compound  symmetry  method  result
C14 GdRu2  -  PET-OMat (a learned potential that was trained on PBE), at its own relaxed structure and not DFT's  volume of the unit cell 216.6 Å³; number of formula units Z 4
MoReB2  I4_1md  DFT (r2SCAN)  volume of the unit cell (Z = 4) 162.1 Å³
Zr2NbN3  I4/mmm  DFT (r2SCAN)  volume of the unit cell (12 atoms) 139.7 Å³
InGaMgO4  R3m  DFT-PBEsol  volume of the unit cell (hexagonal axes) 245.2 Å³; number of formula units Z 3
MgZnCdSe3  P21  PET-OMat-S (machine-learned potential)  volume of the unit cell 320.5 Å³; number of atoms in the cell 12; volume per atom 26.70 Å³
MgMoN2  P63/mmc  DFT (r2SCAN)  volume of the unit cell 77.20 Å³; number of formula units Z 2
HfTi3Si4  Pmmn  PET-OMAD-S (machine-learned potential)  volume of the unit cell 241.9 Å³; number of formula units Z 2
ScVNi3Pt3  P63/mmc  DFT (r2SCAN)  volume of the unit cell (Z = 2) 217.6 Å³; volume per atom 13.60 Å³
santarosaite (CuB2O4)  -  PBE+D3  volume of the unit cell (Z = 12) 752.6 Å³
WHfTiO6  P1  hybrid DFT (HSE06)  volume of the unit cell (Z = 1) 188.4 Å³; volume per atom 20.93 Å³
Tl2CdZnF6  P4/mmm  DFT-PBEsol  volume of the unit cell 155.5 Å³; number of formula units Z 1; volume per atom 15.55 Å³
NaV2Cl6  C2/m  r2SCAN+U  volume of the unit cell (Z = 2) 417.8 Å³
TiTaC2  P4/mmm  DFT (r2SCAN)  volume of the unit cell 42.60 Å³; number of formula units Z 1
PtAuCu2Zn4  Pmmm  DFT-PBEsol  volume of the unit cell 108.6 Å³; number of formula units Z 1
CdVAsO6  P-1  PBE+U  volume of the unit cell 221.5 Å³; number of formula units Z 2
LiTaOsPb  F-43m  DFT (r2SCAN)  volume of the unit cell 263.2 Å³; number of atoms in the cell 16; volume per atom 16.45 Å³
Li2UTe3  C2/m  r2SCAN+rVV10  volume of the unit cell (Z = 4) 674.9 Å³
Nb2TiMo  Fm-3m  MS0  volume of the unit cell 269.1 Å³; number of atoms in the cell 16
Ca2CuGa  Fm-3m  hybrid DFT (HSE06)  volume of the unit cell (16 atoms) 387.5 Å³
W2CoNi  Pmmm  DFT-PBE  volume of the unit cell (4 atoms) 53.12 Å³; volume per atom 13.28 Å³
TaGa2Al3  P-4m2  DFT (r2SCAN)  volume of the unit cell (Z = 1) 100.3 Å³
ordered SnS0.75Se0.25  I4/mmm  PET-MAD-S 1.6 (machine-learned potential)  volume of the unit cell 406.8 Å³; number of atoms in the cell 16
monoclinic LaTaO4  P2_1/c  DFT (r2SCAN)  volume of the unit cell (Z = 4) 327.8 Å³; volume per atom 13.66 Å³
Al  Fm-3m  DFT (LDA)  volume of the unit cell (4 atoms) 62.82 Å³
Ti3MoIr2  Cmmm  hybrid DFT (HSE06)  volume of the unit cell (Z = 2) 177.8 Å³
Ru2IrAg  Pmmm  PET-OMAD-S (machine-learned potential)  volume of the unit cell (4 atoms) 57.18 Å³; volume per atom 14.29 Å³
CSi3  P3m1  DFT (LDA)  volume of the unit cell (4 atoms) 57.11 Å³; volume per atom 14.28 Å³
MoIrGe  P4/nmm  DFT-PBE  volume of the unit cell 96.28 Å³; number of formula units Z 2
SnZnSe2  R3m  PBE+D3(BJ)  volume of the unit cell (hexagonal axes, 12 atoms) 320.7 Å³
TiSi  Cmmm  DFT (LDA)  volume of the unit cell (Z = 2) 55.16 Å³; volume per atom 13.79 Å³
SnCdO2  P4mm  LDA+SOC  volume of the unit cell (Z = 1) 64.14 Å³
Ga4NP2As  I-42m  DFT (LDA)  volume of the unit cell (Z = 2) 283.1 Å³; volume per atom 17.69 Å³